Computed values

HSE gives LaCo2Si2 (I4/mmm) (on the lattice of LaOs2Si2) an average DOS within approximately ±0.2 eV of the Fermi level of 0.282 states/eV per atom, a spin polarization around the Fermi energy of 3.18 % and a maximum site-projected spin moment of 1.802 Bohr magnetons.